Simulation summary

Eliashberg theory (on r²SCAN's linear response, with PBEsol's spin-orbit correction) predicts that CaPb5 in Cmmm (spin-orbit: if heavy) has a r2SCAN superconducting coherence length in the clean limit, including any spin-orbit correction of 40 nm, a relative spread of the superconducting gap over the Fermi surface (r2SCAN, with any SOC correction) of 16 % and an electron–phonon coupling constant times mean square phonon energy (r2SCAN, including any spin–orbit correction) of 47 meV².
r²SCAN with HSE06 band edges gives a Se-for-As substitution (Se_As) in sinnerite (Cu6As4S9) (at (0.87, 0.29, 0.37) on Wyckoff site 1a, growth optimized to form this defect) (remark: further charges may be stable) a defect formation energy at the valence band maximum (q = 0) of 1.64 eV and a defect formation energy at the valence band maximum (q = -1) of 1.74 eV.
PBEsol gives Nb4Co4Ga2BiSb in I-4, tetragonal (remark: without LO-TO splitting) a highest optical phonon frequency at Γ of 292 cm-1.
Meep, on r²SCAN gives La3Pt8Ga3 in C2/m, monoclinic (gap: HSE06, wavelength: 193, period: 100, width: 30, height: 150) an extinction ratio of the wire grid at 193 nm of 19.1 dB and a WGP transmittance at 193 nm of 28 %.
r²SCAN+U gives YTiF6 in Immm a hole effective mass along the c axis of 10 m_e, a mh* (∥ a) of 19 m_e and a hole effective mass along [010] of 20 m_e.
r²SCAN predicts that LaPt2SnSi in P4/nmm, tetragonal has a 5d-projected local density of states at the Fermi level per eV per lanthanum atom of 0.77, a 4f-projected local density of states at the Fermi level per eV per lanthanum atom of 0.10, a 5d-projected local density of states at the Fermi level per eV per platinum atom of 0.34, a 5s-projected local density of states at the Fermi level per eV per tin atom of 0.085, a 5p-projected local density of states at the Fermi level per eV per tin atom of 0.29 and a 3p-projected local density of states at the Fermi level per eV per silicon atom of 0.50.
HSE06 gives PuHfO3 in Pnma, orthorhombic a theoretical bandgap energy of 1.3 eV.
r²SCAN+rVV10 gives AuCrTe4 in P2/m (remark: may be too low, without LO-TO splitting) a high-frequency edge of the phonon DOS of 245 cm-1.
r²SCAN+rVV10 shifted to the HSE06 gap gives K3BiPu2Te6 in C2/m, monoclinic an index of refraction at 589 nm for light polarized perpendicular to the ab-plane of 2.52, a real part of the refractive index for E ∥ b at 589 nm of 2.87 and a na(589 nm) of 2.96.
r²SCAN gives LiCuPuSe3 in Cmcm an EFG Vzz (Li) of 0.046 ×10²¹ V/m², an EFG asymmetry parameter η at the Li site of 0.79, a Li quadrupolar coupling magnitude of 0.044 MHz, a frequency of the uppermost Li NQR line of 0.024 MHz, an EFG Vzz (Cu) of 0.21 ×10²¹ V/m² and an EFG asymmetry parameter η at the Cu site of 0.29.
PBEsol predicts that MnCoGa2 in P4/mmm, tetragonal has a ρ(300 K) of 9 μΩ·cm.
r²SCAN predicts that SrPtAuSb2 in P21/m, monoclinic has a mean Bader atomic volume of strontium of 19.7 Å^3, a mean Bader atomic volume of platinum of 26.7 Å^3, a mean Bader atomic volume of gold of 25.5 Å^3 and a mean Bader atomic volume of antimony of 25.1 Å^3.
AMSET without the carriers' screening of phonons (r²SCAN's bands fitted to HSE06's, with spin-orbit coupling) gives Sn2SiS6 in C2/c a hole mobility at 600 K (AMSET) of 1 cm2/V·s, a peak thermoelectric power factor (PF) for holes calculated with AMSET at 600 K of 1.8 μW/(cm K²), a p-type Seebeck coefficient S (10¹⁹ cm⁻³, 600 K, AMSET) of 474 uV/K, a ZT_max (p-type, T = 600 K, κph assumed) of 0.10, a μh (AMSET, 600 K, second-best axis) of 2 cm2/V·s and a Fröhlich scattering rate for holes in the pristine material at 600 K of 504.8 per ps.
r²SCAN predicts that Rb2YAcO4 in P2/m, monoclinic has an EFG Vzz (Y) of 8.82 ×10²¹ V/m², an EFG asymmetry parameter η at the Y site of 0.14, an EFG Vzz (Ac) of 55.0 ×10²¹ V/m² and an EFG asymmetry parameter η at the Ac site of 0.67.
r²SCAN gives BaMg2Ga2N4 in Cm, monoclinic a shear modulus μ of 81.9 GPa, a Young's modulus E of 203 GPa, a ν of 0.24, a crystal density of 5.27 g/cc, a B of 128 GPa and a universal anisotropy of 0.11.
r²SCAN predicts that La2MgRh4Ga3 in P-4m2, tetragonal has a formation energy of -0.8 eV per atom.
r²SCAN with HSE06 band edges gives a S-on-Zn antisite (S_Zn) in HgZn2S3 in Fdd2, orthorhombic (Wyckoff site 8a, x = 0, y = 0, z = 1.0) an emission bandwidth at 300 K for electron capture by a center of charge +1 of 0.38 eV.
r²SCAN+rVV10 gives Ce2NSCl2 in Pmc21 an on-site magnetic moment m_N of -0.07 μ_B.
HSE06 gives a C-for-O substitution next to a C-for-O substitution (C_O–C_O) in low quartz (silicon dioxide) (remark: C_O–C_O(-4) may not be converged) a pair binding energy (positive if bound) for C_O^{2-} + C_O^{2-} -> (C_O–C_O)^{4-} of -2.33 eV.
HSE06 + SOC predicts that holes in Cu2SiSe3 in Cc has a peak thermoelectric power factor per relaxation time at 300 K for a thermopower magnitude of 100 μV/K or more of 11 ×10¹⁰ W/(m K² s).
r²SCAN predicts that Au3In3Sb in R-3, rhombohedral has a 5d-projected local density of states at the Fermi level per eV per gold atom of 0.084, a 5s-projected local density of states at the Fermi level per eV per indium atom of 0.17, a 5p-projected local density of states at the Fermi level per eV per indium atom of 0.30, a 5s-projected local density of states at the Fermi level per eV per antimony atom of 0.071 and a 5p-projected local density of states at the Fermi level per eV per antimony atom of 0.45.
r²SCAN gives Ge2ON2 in Imm2, orthorhombic (evaluated at temperature T = 300 K) a lattice contribution to the thermal conductivity along a within one grain of size 100 nm of 38 W/mK, a κL ∥ b (within one 100 nm grain) of 21 W/mK and a lattice contribution to the thermal conductivity along c within one grain of size 100 nm of 19 W/mK.
MACE-MPA-0 (machine-learned potential) predicts that GaSbTa2O8 in P2, monoclinic has a maximum zone-centre vibrational frequency of the computational cell of 803.5 cm-1.
HSE12 predicts that post-perovskite CaPtO3 (shear strain of +1.5% between the [100] and [010] directions) has a theoretical smallest direct gap of 3.675 eV.